DFT results

With GGA-PBEsol, we obtain for the W-Cd compound WCd12 [Im-3, No. 204] a conventional cell volume (26 atoms) of 535.4 Å³ and a volume per atom of 20.59 Å³. With GGA-PBE, we obtain for Pd3Ti3GeSi2 [P-62m, No. 189] a unit cell volume of 138.1 Å³, a number of atoms in the cell of 9 and a volume per atom of 15.35 Å³. With optB88-vdW, we obtain for TaVS5 [Pmm2] a conventional cell volume (Z = 1) of 171.3 Å³. With CHGNet 0.3.0 (machine-learned potential), we obtain for 2H delafossite copper aluminum oxide a unit cell volume (Z = 2) of 81.67 Å³. With r2SCAN meta-GGA, we obtain for the calcium hafnium iridium oxide CaHfIrO6 [P-31c, No. 163] a cell volume V (Z = 2) of 240.1 Å³. Calculations on HZnOF [Pnma, No. 62] with r2SCAN meta-GGA yield a cell volume of 149.3 Å³ and a number of atoms in the cell of 16. Calculations on YGaAl2N4 [C2/m] with r2SCAN meta-GGA yield a unit cell volume of 163.5 Å³ and a number of formula units Z of 2. With r2SCAN+D3(BJ), we obtain for Rn [Fm-3m, No. 225] a unit cell volume (4 atoms) of 264.2 Å³. With PET-MAD-S 1.6 (machine-learned potential), we obtain for the Ta-Nb-W-Mo compound TaNbWMo [Cmmm, No. 65] a unit cell volume (16 atoms) of 269.9 Å³. Calculations on MgGeSi2P4 [I-4] with PET-OMat-S (machine-learned potential) yield a volume of the conventional unit cell (16 atoms) of 335.4 Å³. Calculations on the magnesium copper zirconium telluride MgCu2ZrTe4 [I-42m, No. 121] with PET-OMat-S (machine-learned potential) yield a unit cell volume (16 atoms) of 489.0 Å³. With r2SCAN+rVV10, we obtain for Be4GeTe5 [P3m1, No. 156] a unit cell volume (Z = 1) of 235.6 Å³ and a volume per atom of 23.56 Å³. With r2SCAN meta-GGA, we obtain for the Na-Mg-Pt compound NaMg2Pt [Fm-3m, No. 225] a conventional cell volume of 288.6 Å³, a number of formula units Z of 4 and a volume per atom of 18.04 Å³. Calculations on the molybdenum thallium telluride Mo3TlTe3 [P63/m, No. 176] with PET-OMAD-S (machine-learned potential) yield a conventional cell volume (14 atoms) of 351.8 Å³ and a volume per atom of 25.13 Å³. With rVV10, we obtain for MnTaSe3 [P21/m] a unit cell volume of 213.2 Å³, a number of atoms in the cell of 10 and a volume per atom of 21.32 Å³. With r2SCAN+U, we obtain for cobalt(II) fluoride [Fm-3m, No. 225] a unit-cell volume of 123.6 Å³, a number of formula units Z of 4 and a volume per atom of 10.30 Å³. Calculations on AgF2H [R-3m, No. 166] with GGA-PBEsol yield a unit cell volume (hexagonal axes, Z = 3) of 165.8 Å³. Calculations on the Y-Ga compound YGa3 [Pm-3m, No. 221] with DFT-LDA yield a unit cell volume of 71.91 Å³, a number of atoms in the cell of 4 and a volume per atom of 17.98 Å³. With MACE-MPA-0 (machine-learned potential), we obtain for the Ta-Os-Ru compound Ta12Os3Ru [I4/mmm, No. 139] a conventional cell volume (32 atoms) of 548.6 Å³. With r2SCAN meta-GGA, we obtain for the Sc-Cu-Ga compound Sc2Cu2Ga [Immm, No. 71] a unit cell volume of 168.2 Å³ and a number of atoms in the cell of 10. With r2SCAN meta-GGA, we obtain for K2CaS2O8 [R-3m, No. 166] a cell volume (hexagonal axes) of 513.6 Å³, a number of atoms in the cell of 39 and a volume per atom of 13.17 Å³. With r2SCAN meta-GGA, we obtain for strontium disulfate [P-1, No. 2] a conventional cell volume (Z = 2) of 377.6 Å³ and a volume per atom of 18.88 Å³. With DFT-LDA, we obtain for PtMoSe2Te2 [P-3m1, No. 164] (remark: doubtful: it relaxed to a cell whose proportions differ from the given one's by over 8%) a unit cell volume of 128.9 Å³ and a number of atoms in the cell of 6. With GGA-PBE, we obtain for KOs2S6 [Fd-3m] a cell volume V of 1736 Å³ and a number of atoms in the cell of 72. Calculations on the scandium nickel silicide ScNiSi3 [Cmmm, No. 65] with r2SCAN meta-GGA yield a cell volume (20 atoms) of 301.6 Å³ and a volume per atom of 15.08 Å³. Calculations on h-yttrium indium oxide with r2SCAN meta-GGA yield a volume of the conventional unit cell of 420.3 Å³ and a number of formula units Z of 6. Calculations on the lead zinc telluride PbZnTe2 [I4/mcm, No. 140] with GGA-PBE yield a unit cell volume (16 atoms) of 462.1 Å³. Calculations on Pd4Nd8CaBa3O20 [Pnc2, No. 30] with r2SCAN meta-GGA yield a unit-cell volume of 1076 Å³ and a number of atoms in the cell of 72. With r2SCAN meta-GGA, we obtain for the Ir-Sn compound IrSn [P6/mmm, No. 191] a unit cell volume of 118.8 Å³ and a number of formula units Z of 3. Calculations on wurtzite zinc selenide with Stillinger-Weber (force field) yield a unit cell volume (4 atoms) of 91.08 Å³. Calculations on the silver copper iodide AgCu3I4 [P-43m, No. 215] with r2SCAN+rVV10 yield a cell volume of 212.4 Å³, a number of atoms in the cell of 8 and a volume per atom of 26.55 Å³. With PET-OMat-S (machine-learned potential), we obtain for Ti4In [Immm] a cell volume (Z = 2) of 182.3 Å³ and a volume per atom of 18.23 Å³.